Computed values

compound & space group & system & theory & remark & result \\
\hline
glassy 48SiO2·52PbO & - & - & r²SCAN+rVV10 & a learned potential made the glass & ⟨Z*⟩ of O -2.08 e; ⟨Z*⟩ of Pb 2.85 e; ⟨Z*⟩ of Si 3.31 e \\
PSeCl & P3m1 & - & MS0 & - & hole eff. mass (directional harmonic avg.) 0.882 m₀ \\
La2TiPd4Sb3 & P-4m2 & - & r2SCAN & - & magnetic moment at the La site 0.04 Bohr magnetons; magnetic moment at the Ti site 0.80 Bohr magnetons \\
thorium nitride iodide & R-3m & - & vdW-DF-cx & - & magnetic moment 0.00 μB/atom \\
Hf3Pd & Pm-3n & - & SCAN & doubtful: it includes the strain energy of another functional's geometry & ΔE_f -0.35 eV atom⁻¹ \\
Sr2Cu5Al5 & Pmmm & - & r2SCAN & - & average Bader volume per Sr atom 17.8 Å³; average Bader volume per Cu atom 19.4 Å³; average Bader volume per Al atom 15.5 Å³ \\
Ag5Pt4Ni & Pmmm & on the lattice of Co5Pt4Ni & HSEsol & - & DOS within ~0.2 eV of E_F 0.368 states/eV per atom \\
Hf2ZnGe2 & C2/m & - & r2SCAN & - & principal component of the electric field gradient at the zinc site 2.89 ×10²¹ V/m²; asymmetry parameter of the electric field gradient at Zn 0.37; Zn quadrupolar coupling magnitude 8.53 MHz; highest-frequency Zn NQR line 2.50 MHz \\
ThCr2Si2-type BaRu2As2 & - & dilute Mn solute & r2SCAN & it replaces Ru & enthalpy of solution at saturation 0.85 eV; volume change -0.9 Å³ per solute atom; solute magnetic moment 3.4 Bohr magnetons \\
HfZr2Se4 & Pnnm & - & r²SCAN+rVV10 & - & calculated band gap 0.00 eV \\
GeO2 & C2/m & - & a fit to the RPA's screening (on r²SCAN's bands) & - & range-separation parameter of the model dielectric function 1.37 Å⁻¹ \\
scandium orthotantalate & P2_1/c & - & HSE06 & - & calculated smallest direct gap 4.209 eV; hole eff. mass (directional harmonic avg.) 2.377 m₀ \\
YInO3 & Pnma & - & r2SCAN & - & magnetic moment 0.00 μB/atom \\
InGa4Al2As7 & R3m & on the lattice of InGa4Al2P7 & HSE06 & - & calculated band gap 1.47 eV \\
SrMg2PtIn & I4mm & - & r2SCAN & - & Fermi-level DOS projected onto Sr 4d orbitals (per eV per Sr atom) 0.66; Fermi-level DOS projected onto Pt 5d orbitals (per eV per Pt atom) 0.19; Fermi-level DOS projected onto In 5s orbitals (per eV per In atom) 0.053; Fermi-level DOS projected onto In 5p orbitals (per eV per In atom) 0.92 \\
Ag3Sn & Fm-3m & - & r2SCAN & - & g(E_F) 0.22 per eV per atom \\
Mg4MoPt15 & P4/mmm & - & r2SCAN & - & Fermi-level DOS projected onto Mo 4d orbitals (per eV per Mo atom) 1.06; Fermi-level DOS projected onto Pt 5d orbitals (per eV per Pt atom) 0.78 \\
PrZn3MnN4 & P2_1/m & - & r2SCAN & - & volume 12.4 Å³/atom \\
SrBe3O4 & P-62c & N_O, Wyckoff site 6g, x = 0.33, y = 0, z = 0 & r²SCAN with HSE06 band edges & - & zero-phonon line (ZPL) for electron capture at q = 0 2.99 eV; E_rel (e⁻ capture at q = 0) 1.11 eV; average vibrational quantum for electron capture by a centre of charge 0 99 meV; Huang–Rhys factor S (lower bound, electron capture, q = 0) 11.2; classical electron capture barrier for charge state 0 0.80 eV; PL peak position for radiative electron capture by the 0 charge state 1.89 eV \\
TmMgIn & P-62m & - & r2SCAN & - & Drude plasma energy 2.1 eV; v_F,rms 0.56 ×10⁶ m/s; N(E_F) for both spins 0.13 per eV per atom; λ 0.09; transport electron-phonon coupling constant 0.10; λ_tr-weighted median phonon energy 11 meV \\
CaVP2O7 & P-1 & - & r²SCAN+U shifted to the HSE06 gap & - & direct absorption edge (α = 1 μm⁻¹) 4.70 eV; calculated blueshift of the absorption onset from the bandgap 0.47 eV; direct absorption edge (α = 10 μm⁻¹) 8.16 eV; direct optical absorption coefficient α at λ = 589 nm 0.00 per μm; ideal solar conversion efficiency of a 0.5 micron thick PV cell without phonon-assisted absorption 0.0 % \\
Rb7Au5O2 & Immm & neutral V_O, 28-atom cell, μ_i = μ_i(pure element) & PBEsol & doubtful: a label or description may not fit the structure that was computed & formation energy E_f 3.34 eV \\
Ca8PdAu2 & C2/m & - & r2SCAN & - & elastic constant C11 50.8 GPa; elastic constant C12 20.3 GPa; elastic constant C13 20.8 GPa; elastic constant C22 41.2 GPa; elastic constant C23 21.4 GPa; elastic constant C33 37.7 GPa \\
Ba3In2O6 & I4/mmm & strained +4.5% in shear between [110] and [001] & r2SCAN & - & minimum optical phonon frequency ω_min at the Γ point (imaginary modes negative) 59.68 cm^-1 \\